Computed values

r²SCAN gives a (01-15)-oriented Zr3N2 surface [No. 166] (remark: on (01−15), nearest to Zr) a barrier to splitting adsorbed H2O in r2SCAN of 0.24 eV and a transition-state energy for splitting H2O in r2SCAN of -0.552 eV.
r2SCAN+rVV10 gives Rb2NaPuCl6 [P21/c] a magnetic moment of 0.50 μB per atom.